First-principles data

Mg<sub>4</sub>SnSe<sub>5</sub> [Immm] by optB88-vdW -> unit cell volume 458.9 Å³, number of atoms in the cell 20
BaSrCuO<sub>2</sub>F<sub>2</sub> [Cmcm] by SevenNet-0 (machine-learned potential) -> unit cell volume 453.6 Å³, number of formula units Z 4
Pt<sub>2</sub>SnPdSe<sub>8</sub> [P-1] by r²SCAN+D3(BJ) -> unit cell volume (Z = 1) 265.5 Å³
Ca<sub>2</sub>RuCoSn<sub>4</sub> [Amm2] by HSE -> unit cell volume 343.9 Å³, number of formula units Z 2
MgZn<sub>6</sub>Ga<sub>2</sub> [Immm] by r²SCAN+D3(BJ) -> unit cell volume 283.5 Å³, number of atoms in the cell 18, volume per atom 15.75 Å³
FeIr<sub>2</sub> [P-3m1] by GGA-PBEsol -> unit cell volume (3 atoms) 39.58 Å³
SnAu [R-3m] by HSE12 (remark: doubtful: it relaxed to a cell whose proportions differ from the given one's by over 8%) -> unit cell volume (hexagonal axes, 6 atoms) 133.0 Å³, volume per atom 22.17 Å³
cobaltic chloride (CoCl<sub>3</sub>) [P-31m] by LDA -> unit cell volume (Z = 2) 152.4 Å³
Ga<sub>5</sub>PSb<sub>4</sub> [Imm2] by r²SCAN -> unit cell volume 538.3 Å³, number of formula units Z 2
Al<sub>4</sub>TeSe<sub>2</sub>S [R3m] by LDA -> unit cell volume (hexagonal axes) 589.1 Å³, number of formula units Z 3, volume per atom 24.55 Å³
Pb2WO5 [C2/m] by HSE -> unit cell volume 585.3 Å³, number of atoms in the cell 32
AgZn<sub>2</sub>GaSe<sub>4</sub> [I-42m] by r²SCAN -> unit cell volume (Z = 2) 380.2 Å³
Y2InAs [Pmmn] by r²SCAN -> unit cell volume 423.0 Å³, number of formula units Z 4
W2As3 [C2/m] by r²SCAN -> unit cell volume 349.6 Å³, number of atoms in the cell 20, volume per atom 17.48 Å³
defect chalcopyrite HgAl<sub>2</sub>S<sub>4</sub> by HSE -> unit cell volume (14 atoms) 319.6 Å³
In<sub>3</sub>BiTe<sub>4</sub> [I4/mmm] by r²SCAN -> unit cell volume 507.0 Å³, number of formula units Z 2, volume per atom 31.68 Å³